Crystal; Space group; Method; Powder average of the second-order non-linear coefficient d at zero frequency [pm/V]; max. static d_eff (all polarizations parallel) [pm/V]
Cd2SiTe2Se2; C2; r2SCAN, static, by perturbation theory; 45.27; 64.95